MgScRh4 [#216] by PET-OMAD-S (machine-learned potential) => minimum optical phonon frequency ω_min at the Γ point (imaginary modes negative) -29.36 cm^-1
Ni3In2Se2 [R-3m], -2.25% biaxial strain in the (11-20) plane by PET-OMAD-S (machine-learned potential) => minimum optical phonon frequency ω_min at the Γ point (imaginary modes negative) 80.18 cm^-1
Pb2ZnSSe2 [Imm2] by DFT (r2SCAN) => minimum optical phonon frequency ω_min at the Γ point (imaginary modes negative) -101.9 cm^-1
NbCoNiCu [Pmmm] by DFT (PBEsol) => minimum optical phonon frequency ω_min at the Γ point (imaginary modes negative) 149.4 cm^-1
HgZn3Se4 [#156] by PET-OMAD-S (machine-learned potential) => minimum optical phonon frequency ω_min at the Γ point (imaginary modes negative) 25.09 cm^-1, lattice thermal conductivity at room temperature, averaged over x, y and z 1.423 W/(m K), κ_lat ⊥ c at room temperature 1.847 W/(m K), lattice thermal conductivity in the c direction at room temperature 0.574 W/(m K), isotopically pure lattice thermal conductivity κ_pure at room temperature, averaged over x, y and z 1.459 W/(m K)
Sn2PbSi [I-42d], +2% uniaxial strain along [110], other dimensions held by DFT (r2SCAN) => minimum optical phonon frequency ω_min at the Γ point (imaginary modes negative) 35.85 cm^-1
ZrO [P4/nmm] by DFT (r2SCAN) => minimum optical phonon frequency ω_min at the Γ point (imaginary modes negative) 166.2 cm^-1
ScHf2TiC4 [P2/m] by PET-OMAD-S (machine-learned potential) => minimum optical phonon frequency ω_min at the Γ point (imaginary modes negative) 135.7 cm^-1
inverse Heusler Fe2CoGe by DFT (PBEsol) => minimum optical phonon frequency ω_min at the Γ point (imaginary modes negative) 217.8 cm^-1
MgS [#136] by DFT (PBEsol) => minimum optical phonon frequency ω_min at the Γ point (imaginary modes negative) 41.88 cm^-1, lattice thermal conductivity at room temperature, averaged over x, y and z 14.62 W/(m K), κ_lat ⊥ c at room temperature 13.18 W/(m K), lattice thermal conductivity in the c direction at room temperature 17.50 W/(m K), isotopically pure lattice thermal conductivity κ_pure at room temperature, averaged over x, y and z 15.01 W/(m K)
Cu4As [#87], uniaxial strain ∥ [110]: +2.4%, transverse dimensions constant by DFT (PBEsol) => minimum optical phonon frequency ω_min at the Γ point (imaginary modes negative) 108.4 cm^-1
SrAl2O4 [#62] by hybrid DFT (HSE06) => minimum optical phonon frequency ω_min at the Γ point (imaginary modes negative) 99.85 cm^-1
TlTaF6 [#225] by DFT (PBEsol) => minimum optical phonon frequency ω_min at the Γ point (imaginary modes negative) 13.05 cm^-1
NbP2 [#12] by HISS => minimum optical phonon frequency ω_min at the Γ point (imaginary modes negative) 190.7 cm^-1
Al3As2Bi [Imm2] by MACE-MPA-0+D3(BJ) (machine-learned potential) => minimum optical phonon frequency ω_min at the Γ point (imaginary modes negative) 67.66 cm^-1
Rh2Ga2Sn [#164] by hybrid DFT (HSE06) => minimum optical phonon frequency ω_min at the Γ point (imaginary modes negative) 99.54 cm^-1
Zn3Se2Te [P3m1] by PET-OMat-S (machine-learned potential) => minimum optical phonon frequency ω_min at the Γ point (imaginary modes negative) 39.45 cm^-1
Sr3GaPO3 [P63/mmc] by r2SCAN+D4 => minimum optical phonon frequency ω_min at the Γ point (imaginary modes negative) -160.0 cm^-1
TlClBr2 [#1] by HSE06+D3(BJ) => minimum optical phonon frequency ω_min at the Γ point (imaginary modes negative) 33.54 cm^-1
Cs2GeP2 [#72], -2.4% biaxial strain parallel to (100) by DFT (PBEsol) => minimum optical phonon frequency ω_min at the Γ point (imaginary modes negative) 41.82 cm^-1
InGa3P4 [#215], in the InGa3As4 lattice by DFT (r2SCAN) => minimum optical phonon frequency ω_min at the Γ point (imaginary modes negative) 85.36 cm^-1
Sn3InO [Pm-3m], +2% biaxial strain in the (001) plane by DFT (r2SCAN) => minimum optical phonon frequency ω_min at the Γ point (imaginary modes negative) -228.5 cm^-1
InPbGaF6 [#149] by PET-MAD-S 1.6 (machine-learned potential) => minimum optical phonon frequency ω_min at the Γ point (imaginary modes negative) -76.46 cm^-1
Hf3TaC [#221] by DFT (r2SCAN) => minimum optical phonon frequency ω_min at the Γ point (imaginary modes negative) 99.67 cm^-1
Li3SbSe4 [#121] by DFT (r2SCAN) => minimum optical phonon frequency ω_min at the Γ point (imaginary modes negative) 58.88 cm^-1, mean high-frequency relative permittivity 5.035, static refractive index n(0) averaged over directions 2.244
Nb4B2SnTe [#187] by hybrid DFT (HSE06) => minimum optical phonon frequency ω_min at the Γ point (imaginary modes negative) 90.06 cm^-1
ZrNbGe2Sb2 [P4mm] by rev-vdW-DF2 => minimum optical phonon frequency ω_min at the Γ point (imaginary modes negative) 95.14 cm^-1
Rb2GeF2Cl4 [#139] by DFT (r2SCAN) => minimum optical phonon frequency ω_min at the Γ point (imaginary modes negative) -37.08 cm^-1, mean high-frequency relative permittivity 2.435, static refractive index n(0) averaged over directions 1.560, birefringence (ne − no) -0.087
SiO2 [#5], -1.6% biaxial strain parallel to (010) by hybrid DFT (HSE06) => minimum optical phonon frequency ω_min at the Γ point (imaginary modes negative) 37.51 cm^-1
W2MoNi [#123] by DFT (PBEsol) => minimum optical phonon frequency ω_min at the Γ point (imaginary modes negative) 142.9 cm^-1, phonon-limited basal-plane resistivity at room temperature 13.60 μΩ cm, c-axis electron-phonon resistivity at room temperature 14.66 μΩ cm, λep 0.633, average distance an electron travels between collisions at room temperature 4.713 nm
Hf2Ta3WC6 [#164] by SevenNet-l3i5 (machine-learned potential) => minimum optical phonon frequency ω_min at the Γ point (imaginary modes negative) 48.41 cm^-1
Ni2InSb [#187] by DFT (PBEsol) => minimum optical phonon frequency ω_min at the Γ point (imaginary modes negative) 136.3 cm^-1, phonon-limited basal-plane resistivity at room temperature 5.550 μΩ cm, c-axis electron-phonon resistivity at room temperature 18.36 μΩ cm, λep 0.259, average distance an electron travels between collisions at room temperature 13.16 nm